Al2Pd8Sb (space group C2/m, No. 12) | r2SCAN | Fermi-level density of states g(E_F) in the presence of SOC: 0.38 per eV per atom
Ga4ZnCo5 (space group P4/mmm, No. 123) | r²SCAN + spin-orbit coupling | magnetocrystalline anisotropy constant: 0.69 MJ/m³ | MAE: 0.10 meV per magnetic atom
Ga2Ag6La (space group P4/mmm, No. 123) | r2SCAN | B_0: 89 GPa
HgZn2Te3 (space group Cc), La on Hg's site, in the growth that favours it most | r²SCAN+rVV10 with HSE06 band edges (remark: further charges may be stable) | formation energy (charge +1, Fermi level at VBM): 1.28 eV | formation energy (charge 0, Fermi level at VBM): 2.62 eV | formation energy (charge -1, Fermi level at VBM): 3.91 eV
Sc4SbGaN2 (space group P-6m2) | LDA | DOS near E_F (about ±0.2 eV): 0.454 states/eV per atom
OsAgCsBr6 (space group P312, No. 149) | r²SCAN+rVV10 | principal EFG component V_zz at the Br site: 34.6 ×10²¹ V/m² | Br quadrupolar coupling magnitude: 258 MHz | highest nuclear quadrupole resonance frequency of bromine: 133 MHz
CuNd2O4 (space group I4/mmm, No. 139) | PBEsol | total magnetic moment per atom: 0.8 μB per atom
AgAsS2 (space group R-3, No. 148) | r²SCAN+rVV10 | area-averaged γ of the equilibrium crystal shape (ECS): 0.37 J m⁻² | area fraction of the dominant facet family in the Wulff shape: 66 % | equilibrium crystal shape (ECS) flatness: 1.43 | elongation of the Wulff polyhedron: 1 | degree of sphericity of the equilibrium crystal habit: 0.89 | formation energy E_f of 5 nm NPs: -0.111 eV/atom